Fe2P-type palladium silicide | DFT (r2SCAN) | unit cell volume (9 atoms): 127.0 Å³
Zr₂LiNa₃Se₆ (C2/m) | DFT (r2SCAN) | unit cell volume: 556.1 Å³ | number of formula units Z: 2
diphosphorus triselenide (P₂Se₃) (P2₁/c) | r2SCAN+rVV10 | unit cell volume (20 atoms): 505.4 Å³ | volume per atom: 25.27 Å³
Nb2VO6 (P42/mnm) | DFT (r2SCAN) | unit cell volume (Z = 2): 205.7 Å³
IrYH₆ (R3̄m) | DFT (r2SCAN) | unit cell volume (hexagonal axes): 200.5 Å³ | number of formula units Z: 3
Al2NP (P3m1) | PET-OMat-S (machine-learned potential) | unit cell volume: 182.6 Å³ | number of formula units Z: 3 | volume per atom: 15.22 Å³
Sn₁₆Cd₁₅MnAs₂₄P₈ (P1) | r2SCAN+rVV10 | unit cell volume: 1736 Å³ | number of atoms in the cell: 64
ScY₉La₂ (P4/mmm) | DFT (r2SCAN) | unit cell volume (12 atoms): 403.7 Å³
Ti₃MnLa₂O₁₀ (I4̄m2) | SevenNet-0 (machine-learned potential) | unit cell volume: 414.0 Å³ | number of atoms in the cell: 32 | volume per atom: 12.94 Å³
PbCr2O6 (P-31m) | SevenNet-l3i5 (machine-learned potential) (remark: doubtful: it relaxed to a cell whose proportions differ from the given one's by over 8%) | unit cell volume (Z = 1): 103.4 Å³
GaAl₂Zr (I4/mmm) | DFT (LDA) | unit cell volume: 134.0 Å³ | number of formula units Z: 2
Ta3MoC4 (I4/mmm) | r2SCAN+SOC | unit cell volume (16 atoms): 174.8 Å³